- tetragonal ErPO4, O vacancy: HSE06 (remark: further charges may be stable; 4f levels left out) transition level above valence band (+2/0) 2.93 eV, transition level below conduction band (+2/0) 5.15 eV, transition level above valence band (0/-2) 6.91 eV, transition level below conduction band (0/-2) 1.18 eV
- Fm-3m PbSe(111) on R-3m GeSb2Te4(0001): r2SCAN+rVV10 with HSE06 band edges valence offset (film less substrate) 0.391 eV, conduction offset (film less substrate) 0.474 eV
- LaMnGa [P4/nmm, #129]: TM (remark: not the ground state; doubtful) formation energy -0.31 eV per atom
- Nb3CoB7 [Cmcm, #63]: r2SCAN permittivity at 633 nm (ε1) -5.3, permittivity at 633 nm (ε2) 26
- Sr2LaIrO6 [C2/m, #12]: r2SCAN volume 14.8 Å³ per atom
- R-3m Sr3P2O8(0001) on P-3m1 SnS2(0001): r2SCAN+rVV10 work of separation 0.292 J/m², shortest distance across 3.15 Å, interface dipole -0.827 eV
- W2RhPt [Cmmm, #65]: r2SCAN resistivity times mean free path along worst axis 11.7 ×10⁻¹⁶ Ω m²
- CaHfSb2 [R-3m, #166]: PBEsol mean surface energy of the equilibrium shape 0.58 J/m², share of the equilibrium shape on its main form of face 99 %, flatness of the equilibrium shape 1, elongation of the equilibrium shape 1.07, sphericity of the equilibrium shape 0.81, formation energy of a 5 nm particle -0.613 eV per atom
- HfCoPdIn [F-43m, #216]: BEEF-vdW (remark: doubtful) spin polarisation near the Fermi level -14.06 %, largest spin moment on one atom 0.716 μB
- Cs2Pa3NpO12 [R-3m]: r2SCAN shifted to the HSE06 gap with spin–orbit coupling refractive index at long wavelengths 1.93, electronic permittivity 3.73, refractive index at 589 nm 2.00, birefringence at long wavelengths 0.001, birefringence at 589 nm 0.018, onset of direct absorption at 1 per μm 2.56 eV
- (10-10)-oriented η-TiNi3 surface [P6_3/mmc, #194], TiNi termination above 4 Ni and, on the other side, 2 Ni termination above Ti2Ni2: r2SCAN mean surface energy 2.65 J/m², mean tensile surface stress averaged over directions 2.2 N/m
- (101)-oriented LiNi2P2 surface [I4/mmm, #139], NM calculation: r2SCAN surface energy 0.94 J/m²
- Na4MgNi4O10 [P1, #1]: r2SCAN+U magnetisation 0.12 T
- monoclinic HfO2 [P21/c], W on Hf's site next to interstitial O: r2SCAN binding energy (positive if they attract) (W_Hf(+2) + O_i(-2) → W_Hf–O_i(0)) 1.21 eV, binding energy (positive if they attract) (W_Hf(+1) + O_i(-2) → W_Hf–O_i(-1)) 0.73 eV
- beta-BaZr(PO4)2: r2SCAN electron mass (in the ab plane) 0.76 m_e, electron mass (along c) 2.4 m_e
- C6H13Cl2CoN5O4 [P-1]: r2SCAN+rVV10 shifted to the HSE06 gap refractive index at 589 nm (at 5° from a) 1.61, refractive index at 589 nm (at 26° from c) 1.78, refractive index at 589 nm (at 50° from b) 1.90
- Hf2ZnGa3 [Cmmm, #65]: r2SCAN shear modulus 75.4 GPa, Young's modulus 186 GPa, Poisson ratio 0.23, density 10.3 g/cm³, hydrostatic bulk modulus 116 GPa, universal anisotropy index 0.16
- Ni2Pd2Au3In2 [P-1], P-1 order with 57% unlike pairs: r2SCAN density 13.37 g/cm³, mean distance to the nearest neighbour 2.695 Å, lattice constant a 4.660 Å, lattice constant b 7.502 Å, lattice constant c 8.910 Å
- (100)-oriented ordered GeTe0.5Se0.5 surface [Pmc2_1, #26], GeTe termination above GeSe, from the bulk band edges: HSE06 surface ionization energy 4.64 eV
- HfMoGe [Pnma], Mo 3d core level, reference: molybdenum, in space group 229: r2SCAN binding energy from the Fermi level 227.73 eV, binding energy shift -0.17 eV, initial state part of the shift -0.04 eV, screening part of the shift -0.13 eV
- Rb2AgNbS4 [Fddd, #70], substitutional W impurity at the Nb site, at the defect's most favorable μ limit: r2SCAN+rVV10 with HSE06 band edges formation energy with Fermi level at valence band top (charge +1) -0.74 eV, formation energy with Fermi level at valence band top (charge 0) 1.10 eV, formation energy with Fermi level at valence band top (charge -1) 3.98 eV
- (010)-oriented Cu2GeTe3 surface [Imm2, #44]: r2SCAN+rVV10 work function 4.67 eV
- CaH4C4O6 [C222_1, #20]: r2SCAN electronic permittivity 2.71, ionic permittivity 2.79, refractive index 1.65, birefringence 0.159, reflectance below the gap 0.060, electronic polarisability 11.8 Å³ per formula unit
- BiNO2F6 [Cmmm, #65], at 3 gigapascals: HSE06+D3 lowest optical phonon at the zone centre (negative if imaginary) -41.80 cm⁻¹
- CsTl4Al5Ge5O20 [P-4, #81]: HSE06 calculated least direct gap 4.82 eV, density 4.43 g/cm³, energy above competing phases -4 meV/atom
- Rb2CrVS4 [C2/c, #15]: HSE06 calculated least direct gap 1.74 eV
- BaIn2Si3O10 [P21/m]: r2SCAN rms displacement at 298 K (Si, a) 0.064 Å, rms displacement at 298 K (Si, b) 0.067 Å, rms displacement at 298 K (Si, c) 0.065 Å, rms displacement at 298 K (O, a) 0.087 Å, rms displacement at 298 K (O, b) 0.090 Å, rms displacement at 298 K (O, c) 0.089 Å
- Hf3MnNi12 [P4/mmm, #123]: r2SCAN mean Bader basin volume (Hf) 11.9 Å³, mean Bader basin volume (Mn) 10.3 Å³, mean Bader basin volume (Ni) 12.5 Å³
- CdGaSbS [R3m, #160]: r2SCAN+rVV10 shifted to the HSE06 gap refractive index at 589 nm (across c) 3.41, refractive index at 589 nm (along c) 3.21
- PtTeCl2 [P21/m]: SCAN+rVV10 (remark: doubtful: it includes the strain energy of another functional's geometry) formation energy -0.66 eV per atom
- C2H10Cl2N2Pt [P4/mnc]: HSE06 calculated least direct gap 1.89 eV, calculated band gap with spin-orbit coupling 1.88 eV, calculated least direct gap with spin-orbit coupling 1.88 eV
- BiScMoO6 [P-31c, #163]: r2SCAN bulk over shear modulus 2.14, longitudinal sound speed 6.02 km/s, transverse sound speed 3.23 km/s, mean sound speed 3.61 km/s, Debye temperature 455 K, minimum lattice thermal conductivity 1.2 W/(m K)